SiB2O5 in Cc by DFT (r2SCAN) => ΔEf -2.64 eV/atom
Cs2ZnSiTe4 in C222 by DFT (r2SCAN) => ΔEf -0.71 eV/atom
MgBeTe2 in I-42d by hybrid DFT (HSE06) => ΔEf -0.73 eV/atom
Na2GeRuO6 in P1 by DFT (r2SCAN) => ΔEf -1.52 eV/atom
GdHg2 in P6/mmm by DFT (r2SCAN) => ΔEf -0.49 eV/atom
LiMgAs in P4/nmm by DFT (r2SCAN) => ΔEf -0.88 eV/atom
TiGeO4 in P2_1/c by DFT (r2SCAN) => ΔEf -2.53 eV/atom
KTlCl4 in I4_1/a by r²SCAN+rVV10 => ΔEf -1.42 eV/atom